{"formula": "Sr₂Ca₂BiSbO", "sg": "I4mm", "xc": "HSE06 + spin-orbit coupling", "intrinsic a-axis thermopower at 600 K [uV/K]": -89, "intrinsic a-axis thermopower at 900 K [uV/K]": -74, "Seebeck coefficient Sc of the undoped material at 600 K [uV/K]": -375, "Seebeck coefficient Sc of the undoped material at 900 K [uV/K]": -172}
{"formula": "wurtzite-stannite copper zinc tin sulphide", "xc": "HSE06 + spin-orbit coupling", "S (undoped, 900 K) [uV/K]": -447}
{"formula": "CuCd₂GaTe₄", "sg": "I4̄2m", "xc": "HSE06 + spin-orbit coupling", "intrinsic a-axis thermopower at 600 K [uV/K]": -600, "intrinsic a-axis thermopower at 900 K [uV/K]": -390, "Seebeck coefficient Sc of the undoped material at 600 K [uV/K]": -549, "Seebeck coefficient Sc of the undoped material at 900 K [uV/K]": -306}
{"formula": "ordered W₀.₅Mo₀.₅Se₂", "sg": "P6̄m2", "xc": "HSE06 + spin-orbit coupling", "S (undoped, 600 K) [uV/K]": -75, "S (undoped, 900 K) [uV/K]": -33}